DFT-r2SCAN run on Au7In2SnSb2 (C2/m) finished: energy above the ground-state hull = 104 meV atom⁻¹, crystal binding energy relative to isolated atoms = 3.12 eV atom⁻¹, density of states at the Fermi level = 0.31 per eV per atom, Sommerfeld parameter γ from the bare DOS at E_F = 8.9 mJ/(mol K²), D_calc = 11.93 g/cm³, formation energy with SOC = -0.029 eV atom⁻¹
DFT-r2SCAN run on Pd3Se2 (No. 63) finished: energy above the ground-state hull = 76 meV atom⁻¹, crystal binding energy relative to isolated atoms = 3.72 eV atom⁻¹, density of states at the Fermi level = 0.54 per eV per atom, Sommerfeld parameter γ from the bare DOS at E_F = 6.40 mJ/(mol K²), D_calc = 9.20 g/cm³
DFT-r2SCAN run on V4Cr2Ga (No. 166) finished: energy above the ground-state hull = 127 meV atom⁻¹, crystal binding energy relative to isolated atoms = 4.11 eV atom⁻¹, density of states at the Fermi level = 1.20 per eV per atom, Sommerfeld parameter γ from the bare DOS at E_F = 19.88 mJ/(mol K²), D_calc = 6.62 g/cm³
DFT-r2SCAN run on Cu3InSe4 (No. 121) finished: energy above the ground-state hull = 2 meV atom⁻¹, crystal binding energy relative to isolated atoms = 3.41 eV atom⁻¹, density of states at the Fermi level = 0.72 per eV per atom, Sommerfeld parameter γ from the bare DOS at E_F = 13.60 mJ/(mol K²), D_calc = 5.80 g/cm³